Simulation summary

- Ta5VSb2 in P-4m2: DFT (r2SCAN) worst-axis ρ0λ 32.5 ×10⁻¹⁶ Ω m²
- Bi15O16Te2Cl15 in P4mm: HSE06+D3 computed E_gap with SO coupling 1.43 eV, density 7.98 g/cm^3, E_hull (compound itself excluded from the hull) 43 meV/atom
- ZrGeSeS3 in Cmc21, at 600 K: r2SCAN+rVV10 median mean free path Λ of thermal energy carriers 23 nm, median vg of heat-carrying phonons 2.3 km/s, median relaxation time of heat-carrying phonons 8.8 ps
- hexagonal FeGe: DFT (r2SCAN) E_f 0.01 eV atom⁻¹
- Ca6Ga2As2Se5 in R-3m: r2SCAN+rVV10 bulk modulus 57 GPa
- MgBeO2 in Cm: MS0 electron effective mass 0.44 m_0
- Fe6Si in R-3m, (10-11) surface plane, half a plane of Fe termination above Fe, Fe, Fe, Fe and Si: DFT (r2SCAN) work function φ 4.02 eV
- cubic Ca2Sn in Fm-3m: DFT (r2SCAN) average longitudinal optical (LO) phonon energy 23 meV
- InGaAs2 in I-42d: HSE06 + spin-orbit coupling Seebeck coefficient at zero doping and 600 K with 1/τ(E) ∝ DOS(E) -651 μV/K, Seebeck coefficient at zero doping and 900 K with 1/τ(E) ∝ DOS(E) -422 μV/K
- GdIn3S6 in P21/m: DFT (r2SCAN) local magnetic moment on Gd 6.98 Bohr magnetons
- K2GeClBr3 in Immm: MACE-MPA-0 (machine-learned potential) lowest zone-centre optic mode frequency (negative when imaginary) -102.8 cm⁻¹
- CaCoO3 in P21/m: r2SCAN+U electron effective mass along b 2.0 m_0, conduction-band effective mass at 15° from the a axis 18 m_0, electron effective mass along a direction 15° from the reciprocal axis c* 40 m_0